Formula; Space group; Case; Method; Theoretical E_gap at the surface [eV]
Sr2CdAs2(1 3 0); Cmc2_1, no. 36; Sr-terminated, with Cd beneath; r2SCAN+rVV10; 0.98